Calculated properties

[DFT-r2SCAN] W₃Rh₅ [Cmmm]: W 5d orbital occupancy per atom = 4.8, band center ε_5d − E_F of occupied W states = -3.29 eV, Rh 4d orbital occupancy per atom = 8.2, band center ε_4d − E_F of occupied Rh states = -3.40 eV
[DFT-r2SCAN] CaAgIn₄ [Cmcm]: Ag 4d orbital occupancy per atom = 9.7, band center ε_4d − E_F of occupied Ag states = -5.69 eV, In 5s orbital occupancy per atom = 1.3, band center ε_5s − E_F of occupied In states = -5.46 eV, In 5p orbital occupancy per atom = 2.2, band center ε_5p − E_F of occupied In states = -3.10 eV
[DFT-r2SCAN] Ba₇La [Fm-3m]: Ba 5p orbital occupancy per atom = 6.0, band center ε_5p − E_F of occupied Ba states = -14.53 eV, La 5d orbital occupancy per atom = 2.5, band center ε_5d − E_F of occupied La states = -0.53 eV, La 4f orbital occupancy per atom = 0.1, band center ε_4f − E_F of occupied La states = -0.38 eV
[DFT-r2SCAN] CeRuIn [C2/m]: In 5s orbital occupancy per atom = 1.1, band center ε_5s − E_F of occupied In states = -5.96 eV, In 5p orbital occupancy per atom = 2.0, band center ε_5p − E_F of occupied In states = -2.29 eV
[DFT-r2SCAN] Eu₃Ag₂ [P4/mbm]: Eu 5d orbital occupancy per atom = 1.5, band center ε_5d − E_F of occupied Eu states = -1.71 eV, Eu 4f orbital occupancy per atom = 6.9, band center ε_4f − E_F of occupied Eu states = -0.60 eV, Ag 4d orbital occupancy per atom = 9.8, band center ε_4d − E_F of occupied Ag states = -5.17 eV
[DFT-r2SCAN] Nb₃Mn₈Si [P3m1]: Nb 4d orbital occupancy per atom = 4.4, band center ε_4d − E_F of occupied Nb states = -2.27 eV, Mn 3d orbital occupancy per atom = 5.8, band center ε_3d − E_F of occupied Mn states = -2.65 eV, Si 3p orbital occupancy per atom = 3.1, band center ε_3p − E_F of occupied Si states = -4.11 eV
[r2SCAN+U] Sr₂CrSbO₆ [Fm-3m]: Cr 3d orbital occupancy per atom = 4.1, DOS-weighted average of E − E_VBM over occupied Cr 3d states = -2.47 eV, Sb 5s orbital occupancy per atom = 0.6, DOS-weighted average of E − E_VBM over occupied Sb 5s states = -8.88 eV, Sb 5p orbital occupancy per atom = 1.0, DOS-weighted average of E − E_VBM over occupied Sb 5p states = -5.71 eV
[DFT-r2SCAN] CaAu₂Ga₅ [Immm]: Au 5d orbital occupancy per atom = 9.5, band center ε_5d − E_F of occupied Au states = -5.64 eV, Ga 4s orbital occupancy per atom = 1.2, band center ε_4s − E_F of occupied Ga states = -6.44 eV, Ga 4p orbital occupancy per atom = 2.2, band center ε_4p − E_F of occupied Ga states = -4.07 eV
[DFT-r2SCAN] Li₆CeU₂N₆ [P-3]: U 5f orbital occupancy per atom = 2.7, band center ε_5f − E_F of occupied U states = -1.96 eV, N 2p orbital occupancy per atom = 4.1, band center ε_2p − E_F of occupied N states = -3.77 eV
[DFT-r2SCAN] Pd₈As₂Se [C2/m]: Se 4p orbital occupancy per atom = 4.3, band center ε_4p − E_F of occupied Se states = -5.08 eV
[DFT-r2SCAN] AgTeO₄ [C2/c]: O 2p orbital occupancy per atom = 5.0, DOS-weighted average of E − E_VBM over occupied O 2p states = -3.17 eV
[r2SCAN+U] Li₃Ni₂PtO₆ [C2/m]: Ni 3d orbital occupancy per atom = 8.2, band center ε_3d − E_F of occupied Ni states = -2.96 eV, Pt 5d orbital occupancy per atom = 7.5, band center ε_5d − E_F of occupied Pt states = -4.23 eV, O 2p orbital occupancy per atom = 5.1, band center ε_2p − E_F of occupied O states = -3.44 eV